First-principles data

r2SCAN+rVV10 predicts that Ni2Te2BrCl (space group No. 25) has a unit cell volume of 134.8 Å³, a number of formula units Z of 1 and a volume per atom of 22.46 Å³.

PBE predicts that KMnSe2 (space group No. 15) has a unit cell volume (16 atoms) of 472.5 Å³.

PET-OMat-S+D3(BJ) (machine-learned potential) gives MnS (space group No. 36) (remark: doubtful) a volume of the conventional unit cell of 172.6 Å³ and a number of atoms in the cell of 8.

r2SCAN gives Tl4BS3I (space group No. 9) a unit cell volume of 1121 Å³ and a number of atoms in the cell of 36.

PBE predicts that ScAl2BN4 (space group No. 6) has a cell volume of 83.33 Å³ and a number of atoms in the cell of 8.

r2SCAN gives 3R β-CuCNS (space group No. 160) a volume of the unit cell (hexagonal axes, Z = 3) of 203.5 Å³.

r2SCAN gives Ir2S3 (space group Pbcn) a volume of the conventional unit cell (20 atoms) of 316.0 Å³ and a volume per atom of 15.80 Å³.

r2SCAN gives BaCo2Si (space group No. 194) (remark: doubtful) a unit cell volume of 166.8 Å³, a number of atoms in the cell of 8 and a volume per atom of 20.85 Å³.

PBEsol predicts that Ca6Pd5Ag (space group No. 65) has a cell volume V (24 atoms) of 512.7 Å³ and a volume per atom of 21.36 Å³.

LDA gives Pb4SnSTe4 (space group I4/mmm) a cell volume V of 624.9 Å³ and a number of formula units Z of 2.

r2SCAN gives ErV2Ga4 (space group No. 139) a cell volume V (14 atoms) of 222.7 Å³.

r2SCAN+U predicts that NaMnCrF6 (space group No. 150) has a cell volume (Z = 3) of 348.6 Å³.

r2SCAN gives AgHgPO4 (space group No. 43) a volume of the unit cell (56 atoms) of 767.2 Å³.

r2SCAN-L gives Heusler Co2MnGa (space group Fm-3m) a volume of the unit cell (Z = 4) of 183.6 Å³.

r2SCAN+rVV10 predicts that HfTa2O7 (space group No. 8) has a volume of the conventional unit cell of 839.4 Å³ and a number of formula units Z of 6.

r2SCAN+rVV10 gives MoMnRh6 (space group No. 187) a volume of the unit cell (8 atoms) of 110.0 Å³.

HSEsol predicts that BaSrBeAs2 (space group No. 8) has a unit cell volume of 557.1 Å³ and a number of atoms in the cell of 20.

SevenNet-0 (machine-learned potential) gives TiS2 (space group I41/amd) a unit cell volume (12 atoms) of 236.7 Å³.

PET-OMat-S (machine-learned potential) gives Co2TaSi2 (space group No. 139) a unit cell volume (Z = 2) of 127.7 Å³.

PBEsol gives KCu3Se2 (space group No. 164) (remark: doubtful: two programs disagree under PBEsol) a cell volume V of 147.4 Å³, a number of formula units Z of 1 and a volume per atom of 24.57 Å³.

PBEsol predicts that Mg3La2Cu (space group No. 25) has a cell volume V (Z = 1) of 149.9 Å³.

r2SCAN+D3(BJ) gives TaMo3Se8 (space group Cm) a unit cell volume of 496.5 Å³ and a number of formula units Z of 2.

r2SCAN+rVV10 predicts that ZrSeS2 (space group No. 11) has a volume of the conventional unit cell (8 atoms) of 173.4 Å³ and a volume per atom of 21.67 Å³.

rev-vdW-DF2 gives K4H3Cl (space group No. 221) a unit cell volume of 207.7 Å³ and a number of formula units Z of 1.

rVV10 predicts that Hf4Ta4Se3S (space group I4mm) has a volume of the conventional unit cell (24 atoms) of 486.0 Å³.

SevenNet-0 (machine-learned potential) gives Ti2GaC MAX phase (space group No. 194) a unit cell volume of 110.4 Å³ and a number of atoms in the cell of 8.

r2SCAN gives Mn3SnN antiperovskite a cell volume V (5 atoms) of 68.25 Å³ and a volume per atom of 13.65 Å³.

HSE06 gives AuSbTe (space group No. 15) a unit cell volume (24 atoms) of 678.8 Å³ and a volume per atom of 28.28 Å³.

rev-vdW-DF2 gives SnPt3S4Se4 (space group No. 156) a conventional cell volume of 248.5 Å³ and a number of formula units Z of 1.

PET-MAD-S 1.6 (machine-learned potential) gives LaGa2Al2 (space group No. 139) a volume of the conventional unit cell (Z = 2) of 199.5 Å³.

PBEsol gives AlGaN2 (space group No. 26) a volume of the unit cell of 87.29 Å³ and a number of atoms in the cell of 8.

r2SCAN+rVV10 predicts that LaTeF (space group P4/nmm) has a volume of the conventional unit cell of 140.0 Å³ and a number of atoms in the cell of 6.